Simulation summary

Ba2Cu2US5 (C2/m) / r²SCAN / density 5.66 g/cm³ / cohesive energy 4.92 eV/atom
indium monosulfide (InS) (C2/m, #12) / GGA-PBE / density 4.01 g/cm³ / energy above competing phases 35 meV/atom / cohesive energy 3.19 eV/atom [expt.: InS (orthorhombic, Pnnm): density 5.2 g/cm³ (298 K)]
Mo2TcB2 (P4/mbm, #127) / r²SCAN / formation energy -0.39 eV/atom
IrAsSe (P213, #198) / GGA-PBE / density 10.58 g/cm³ / cohesive energy 4.81 eV/atom [expt.: IrAsSe (pyrite type, Pa-3): density 10.97 g/cm³ (298 K, X-ray density)]
AcPdAu (P63/mmc, #194) / r²SCAN / volume 25.4 Å³/atom
Pb2GaCl7 (Pmn21, #31) / r2SCAN with spin-orbit coupling / spin splitting at the valence edge in r2SCAN 0.000 meV / Rashba coefficient of the valence edge in r2SCAN 0.01 eV Å / spin splitting at the conduction edge in r2SCAN 37 meV / valley splitting of the valence edge in r2SCAN 0.000 meV
TaVN (P4/nmm) / PET-OMAD-S (machine-learned potential) / elastic constant C44 129.4 GPa / Poisson's ratio (Hill average) 0.260 / longitudinal speed of sound in a polycrystal 6.283 km/s / transverse speed of sound in a polycrystal 3.579 km/s / elastic Debye temperature 527.3 K
CaSnN2 (I41/amd, #141), no spin / r²SCAN / density 5.81 g/cm³ / cohesive energy 4.24 eV/atom